Calculated properties

When CsH₂PO₄ (cesium dihydrogen phosphate) (space group No. 14) is calculated with r²SCAN, the energy above hull is 0.0 meV/atom, the cohesive energy is 4.48 eV/atom and the density is 3.25 g/cm³. In experiments on CsH2PO4 (monoclinic, P21/m), the density is 3.2 g/cm³. When MgInGa14 (space group Amm2) is calculated with r²SCAN, the mean Bader charge (Mg) is 1.52 e, the mean Bader charge (In) is 0.17 e and the mean Bader charge (Ga) is -0.12 e.